Computed values

SrYRh2In4 (space group Amm2, no. 38)
functional: DFT (r2SCAN)
energy above the convex hull: 42 meV per atom
atomization energy per atom: 3.94 eV atom⁻¹
DOS at the Fermi level: 0.49 per eV per atom
unrenormalized Sommerfeld coefficient γ_0: 9.36 mJ/(mol K²)
mass density: 7.72 g cm⁻³

YMg30VO32 (space group P4/mmm)
functional: r²SCAN+U
energy above the convex hull: 75 meV per atom
DOS at the Fermi level: 0.03 per eV per atom
unrenormalized Sommerfeld coefficient γ_0: 3.8 mJ/(mol K²)
mass density: 3.71 g cm⁻³

CrMn6P4 (space group P-6m2, no. 187)
functional: DFT (r2SCAN)
energy above the convex hull: 45 meV per atom
atomization energy per atom: 3.82 eV atom⁻¹
DOS at the Fermi level: 0.34 per eV per atom
unrenormalized Sommerfeld coefficient γ_0: 8.8 mJ/(mol K²)
mass density: 6.09 g cm⁻³

Mg4Au3Ge (space group P4/mmm, no. 123)
functional: DFT (r2SCAN)
energy above the convex hull: 58 meV per atom
atomization energy per atom: 3.09 eV atom⁻¹
DOS at the Fermi level: 0.28 per eV per atom
unrenormalized Sommerfeld coefficient γ_0: 5.28 mJ/(mol K²)
mass density: 8.83 g cm⁻³
energy of formation including the spin-orbit interaction: -0.472 eV atom⁻¹

LaYRh4In2 (space group P-6m2, no. 187)
functional: DFT (r2SCAN)
energy above the convex hull: 106 meV per atom
atomization energy per atom: 4.99 eV atom⁻¹
DOS at the Fermi level: 0.52 per eV per atom
unrenormalized Sommerfeld coefficient γ_0: 9.84 mJ/(mol K²)
mass density: 9.02 g cm⁻³

NiPdTe3 (space group Pm, no. 6)
functional: DFT (r2SCAN)
energy above the convex hull: 91 meV per atom
atomization energy per atom: 3.31 eV atom⁻¹
DOS at the Fermi level: 0.48 per eV per atom
unrenormalized Sommerfeld coefficient γ_0: 5.60 mJ/(mol K²)
mass density: 7.69 g cm⁻³
energy of formation including the spin-orbit interaction: -0.192 eV atom⁻¹

Sr2BiGeSe5 (space group Cmc21)
functional: r²SCAN+rVV10
energy above the convex hull: 26 meV per atom
atomization energy per atom: 3.92 eV atom⁻¹
DOS at the Fermi level: 0.05 per eV per atom
unrenormalized Sommerfeld coefficient γ_0: 0.99 mJ/(mol K²)
mass density: 5.67 g cm⁻³
energy of formation including the spin-orbit interaction: -1.224 eV atom⁻¹

BaNi2In (space group R-3m, no. 166)
functional: DFT (r2SCAN)
energy above the convex hull: 101 meV per atom
atomization energy per atom: 3.62 eV atom⁻¹
DOS at the Fermi level: 0.59 per eV per atom
unrenormalized Sommerfeld coefficient γ_0: 5.60 mJ/(mol K²)
mass density: 6.58 g cm⁻³

m-Nb12O29
functional: DFT (r2SCAN)
energy above the convex hull: 0.0 meV per atom
atomization energy per atom: 6.77 eV atom⁻¹
DOS at the Fermi level: 0.16 per eV per atom
unrenormalized Sommerfeld coefficient γ_0: 15.2 mJ/(mol K²)
mass density: 4.55 g cm⁻³

MgNi4Si6 (space group I-42m, no. 121)
functional: DFT (r2SCAN)
energy above the convex hull: 154 meV per atom
atomization energy per atom: 4.64 eV atom⁻¹
DOS at the Fermi level: 0.32 per eV per atom
unrenormalized Sommerfeld coefficient γ_0: 8.2 mJ/(mol K²)
mass density: 4.75 g cm⁻³

ThAu2Al2 (space group P4/nmm, no. 129)
functional: DFT (r2SCAN)
energy above the convex hull: 0.0 meV per atom
atomization energy per atom: 4.77 eV atom⁻¹
DOS at the Fermi level: 0.36 per eV per atom
unrenormalized Sommerfeld coefficient γ_0: 4.30 mJ/(mol K²)
mass density: 11.22 g cm⁻³
energy of formation including the spin-orbit interaction: -0.813 eV atom⁻¹

FeRhIr2 (space group I-4m2, no. 119)
functional: DFT (r2SCAN)
energy above the convex hull: 13 meV per atom
atomization energy per atom: 6.20 eV atom⁻¹
DOS at the Fermi level: 0.56 per eV per atom
unrenormalized Sommerfeld coefficient γ_0: 5.32 mJ/(mol K²)
mass density: 16.53 g cm⁻³
energy of formation including the spin-orbit interaction: -0.120 eV atom⁻¹

Zr5Ti4Ir4 (space group I4/m)
functional: DFT (r2SCAN)
energy above the convex hull: 69 meV per atom
atomization energy per atom: 6.53 eV atom⁻¹
DOS at the Fermi level: 0.71 per eV per atom
unrenormalized Sommerfeld coefficient γ_0: 21.8 mJ/(mol K²)
mass density: 9.63 g cm⁻³
energy of formation including the spin-orbit interaction: -0.709 eV atom⁻¹

Ag6AuTe4 (space group Cm, no. 8)
functional: r²SCAN+rVV10
energy above the convex hull: 59 meV per atom
atomization energy per atom: 3.01 eV atom⁻¹
DOS at the Fermi level: 0.53 per eV per atom
unrenormalized Sommerfeld coefficient γ_0: 13.8 mJ/(mol K²)
mass density: 8.69 g cm⁻³
energy of formation including the spin-orbit interaction: -0.018 eV atom⁻¹

Sr3Pt2In3 (space group C2/m, no. 12)
functional: DFT (r2SCAN)
energy above the convex hull: 67 meV per atom
atomization energy per atom: 3.73 eV atom⁻¹
DOS at the Fermi level: 0.43 per eV per atom
unrenormalized Sommerfeld coefficient γ_0: 8.00 mJ/(mol K²)
mass density: 7.24 g cm⁻³
energy of formation including the spin-orbit interaction: -0.722 eV atom⁻¹

Mg4NiAg3 (space group P4/mmm)
functional: DFT (r2SCAN)
energy above the convex hull: 29 meV per atom
atomization energy per atom: 2.68 eV atom⁻¹
DOS at the Fermi level: 0.35 per eV per atom
unrenormalized Sommerfeld coefficient γ_0: 6.64 mJ/(mol K²)
mass density: 5.88 g cm⁻³

Hf2Mn2Ga (space group P4/mbm, no. 127)
functional: DFT (r2SCAN)
energy above the convex hull: 184 meV per atom
atomization energy per atom: 4.58 eV atom⁻¹
DOS at the Fermi level: 0.61 per eV per atom
unrenormalized Sommerfeld coefficient γ_0: 7.20 mJ/(mol K²)
mass density: 10.36 g cm⁻³
energy of formation including the spin-orbit interaction: -0.176 eV atom⁻¹

Rb3Na2IrO6 (space group C2/m, no. 12)
functional: DFT (r2SCAN)
energy above the convex hull: 38 meV per atom
atomization energy per atom: 3.69 eV atom⁻¹
DOS at the Fermi level: 0.52 per eV per atom
unrenormalized Sommerfeld coefficient γ_0: 14.8 mJ/(mol K²)
mass density: 5.24 g cm⁻³
energy of formation including the spin-orbit interaction: -1.320 eV atom⁻¹

RuPt (space group Pmmn, no. 59)
functional: DFT (r2SCAN)
energy above the convex hull: 34 meV per atom
atomization energy per atom: 5.99 eV atom⁻¹
DOS at the Fermi level: 0.86 per eV per atom
unrenormalized Sommerfeld coefficient γ_0: 4.08 mJ/(mol K²)
mass density: 17.1 g cm⁻³
energy of formation including the spin-orbit interaction: 0.001 eV atom⁻¹

Ti2ZnB2 (space group Cmmm, no. 65)
functional: DFT (r2SCAN)
energy above the convex hull: 8 meV per atom
atomization energy per atom: 5.42 eV atom⁻¹
DOS at the Fermi level: 0.28 per eV per atom
unrenormalized Sommerfeld coefficient γ_0: 3.35 mJ/(mol K²)
mass density: 5.45 g cm⁻³

Ta2VFe3 (space group P6_3/mmc, no. 194)
functional: DFT (r2SCAN)
energy above the convex hull: 0.0 meV per atom
atomization energy per atom: 5.90 eV atom⁻¹
DOS at the Fermi level: 0.57 per eV per atom
unrenormalized Sommerfeld coefficient γ_0: 8.10 mJ/(mol K²)
mass density: 11.7 g cm⁻³
energy of formation including the spin-orbit interaction: -0.142 eV atom⁻¹

Cu3GeSe2S2 (space group Fmm2, no. 42)
functional: DFT (r2SCAN)
energy above the convex hull: 5 meV per atom
atomization energy per atom: 3.68 eV atom⁻¹
DOS at the Fermi level: 0.56 per eV per atom
unrenormalized Sommerfeld coefficient γ_0: 10.48 mJ/(mol K²)
mass density: 5.18 g cm⁻³

Hf4GaC2S (space group P-6m2)
functional: DFT (r2SCAN)
energy above the convex hull: 10 meV per atom
atomization energy per atom: 6.98 eV atom⁻¹
DOS at the Fermi level: 0.19 per eV per atom
unrenormalized Sommerfeld coefficient γ_0: 3.52 mJ/(mol K²)
mass density: 11.21 g cm⁻³
energy of formation including the spin-orbit interaction: -1.167 eV atom⁻¹

Hf4AgSi4 (space group C2/m, no. 12)
functional: DFT (r2SCAN)
energy above the convex hull: 73 meV per atom
atomization energy per atom: 5.91 eV atom⁻¹
DOS at the Fermi level: 0.33 per eV per atom
unrenormalized Sommerfeld coefficient γ_0: 6.93 mJ/(mol K²)
mass density: 10.13 g cm⁻³
energy of formation including the spin-orbit interaction: -0.690 eV atom⁻¹

Sc2PtAu (space group P4/mmm)
functional: DFT (r2SCAN)
energy above the convex hull: 10 meV per atom
atomization energy per atom: 5.37 eV atom⁻¹
DOS at the Fermi level: 0.59 per eV per atom
unrenormalized Sommerfeld coefficient γ_0: 5.60 mJ/(mol K²)
mass density: 10.79 g cm⁻³
energy of formation including the spin-orbit interaction: -1.085 eV atom⁻¹

Co3Ni4Rh2 (space group C2/m, no. 12)
functional: DFT (r2SCAN)
energy above the convex hull: 20 meV per atom
atomization energy per atom: 4.85 eV atom⁻¹
DOS at the Fermi level: 0.83 per eV per atom
unrenormalized Sommerfeld coefficient γ_0: 17.55 mJ/(mol K²)
mass density: 9.90 g cm⁻³

Zr6FeCo5 (space group Cmmm, no. 65)
functional: DFT (r2SCAN)
energy above the convex hull: 13 meV per atom
atomization energy per atom: 5.48 eV atom⁻¹
DOS at the Fermi level: 0.53 per eV per atom
unrenormalized Sommerfeld coefficient γ_0: 15.0 mJ/(mol K²)
mass density: 7.54 g cm⁻³

Fe5Si (space group Cmmm)
functional: DFT (r2SCAN)
energy above the convex hull: 30 meV per atom
atomization energy per atom: 4.79 eV atom⁻¹
DOS at the Fermi level: 0.56 per eV per atom
unrenormalized Sommerfeld coefficient γ_0: 7.86 mJ/(mol K²)
mass density: 7.36 g cm⁻³

LaCuAg (space group C2/m)
functional: DFT (r2SCAN)
energy above the convex hull: 22 meV per atom
atomization energy per atom: 3.79 eV atom⁻¹
DOS at the Fermi level: 0.63 per eV per atom
unrenormalized Sommerfeld coefficient γ_0: 4.50 mJ/(mol K²)
mass density: 7.80 g cm⁻³

Zr5TiZn6 (space group Cmmm)
functional: DFT (r2SCAN)
energy above the convex hull: 15 meV per atom
atomization energy per atom: 3.79 eV atom⁻¹
DOS at the Fermi level: 0.18 per eV per atom
unrenormalized Sommerfeld coefficient γ_0: 5.2 mJ/(mol K²)
mass density: 6.95 g cm⁻³

Zr2TiGa (space group P4/mmm)
functional: DFT (r2SCAN)
energy above the convex hull: 66 meV per atom
atomization energy per atom: 5.06 eV atom⁻¹
DOS at the Fermi level: 0.43 per eV per atom
unrenormalized Sommerfeld coefficient γ_0: 4.04 mJ/(mol K²)
mass density: 6.37 g cm⁻³

spinel CuCrTiS4 (space group Imma, no. 74)
functional: DFT (r2SCAN)
energy above the convex hull: 0.0 meV per atom
atomization energy per atom: 4.56 eV atom⁻¹
DOS at the Fermi level: 0.03 per eV per atom
unrenormalized Sommerfeld coefficient γ_0: 0.49 mJ/(mol K²)
mass density: 3.95 g cm⁻³
observed: CuCrTiS4 (spinel, Fd-3m): density 3.93 g/cm³ (X-ray density)